orthorhombic WTi2Ge2 (space group Pmc2_1) was studied in r2SCAN meta-GGA, where its total magnetization per formula unit equals 0.00 Bohr magnetons.

GaAl3P4 (space group Pmn21) was studied in r2SCAN meta-GGA, where its net moment equals 0.00 μB/formula unit.

Within PBE+U, orthorhombic Ni5EuAs3 (space group Cmcm) (remark: other calculations of this phase find no net moment) is found to have a magnetic moment of 7.04 μB per formula unit.

LuCo2Al2 (space group P-3m1) was studied in r2SCAN meta-GGA, where its net moment equals 0.00 μB/formula unit.

Within r2SCAN+rVV10, cubic Ga4Si (space group F-43m) is found to have a total magnetization per formula unit of 0.00 Bohr magnetons.

Within r2SCAN meta-GGA, cubic Ga5La3O12 (space group Ia-3d) is found to have a total spin moment of 0.00 μB/formula unit.

Within DFT (PBEsol), orthorhombic CoMnB2 (space group Pmc2_1) is found to have a net magnetic moment of 1.92 μB per formula unit.

triclinic WSc3N5 (space group P-1) was studied in r2SCAN meta-GGA, where its net moment equals 0.00 μB/formula unit.

orthorhombic Zr4O5N2 (space group Aea2) was studied in r2SCAN meta-GGA, where its magnetic moment per formula unit equals 0.00 μB.

SrMn2Co2Al2Si2 (space group P4mm) was studied in r2SCAN meta-GGA, where its total magnetic moment equals 0.00 μB/formula unit.

tetragonal CdMg4S5 (space group I4/m) was studied in r2SCAN meta-GGA, where its net moment per formula unit equals 0.00 μB.

orthorhombic Cu2CsI3 (space group Cmcm) was studied in r2SCAN+rVV10, where its magnetic moment equals 0.00 μB per formula unit.

Within r2SCAN meta-GGA, Ti3MoCo2 (space group Cmmm) (remark: another spin order may be lower) is found to have a magnetic moment of 0.77 μB per formula unit.

Cr11WO18 (space group P3) was studied in r2SCAN+U, where its net magnetic moment equals 0.00 μB/formula unit.

Within vdW-DF3-opt2, cubic CdTe is found to have a net magnetic moment of 0.00 μB per formula unit.

Within DFT (PBE), spinel Co2GeO4 is found to have a magnetic moment of 6.00 μB per formula unit.